DFT results

When C6Eu (P63/mmc) is calculated with r²SCAN, the bulk modulus B is 160 GPa.